We ran r²SCAN+rVV10 on the (01-12) facet of ordered Mg0.5Hg0.5Te (No. 166) and found that its electron work function is 5.22 eV.
When the point defect Ge_B in B1 C4 N4 Rb1 (No. 88) (site fraction 1/4) is calculated with PBEsol (remark: doubtful: the cell's symmetry or starting geometry may have kept it from a lower structure), the maximum local spin moment is 0.068 μB.
When L12 PdCu3 is calculated with HSEsol, the lowest zone-center optical phonon frequency (negative if imaginary) is 149.9 cm-1.
We ran HSE06 on B7 W6 Zr1 (No. 15) (two widely spaced dopants) (remark: doubtful: it includes the strain energy of another functional's geometry) and found that its pair binding energy (negative = bound) is 0.013 eV.